DFT results

Task: estimate the r2SCAN result for Cs2PbBrI3 (Immm).
Answer: unit cell volume 723.3 Å³ and number of atoms in the cell 14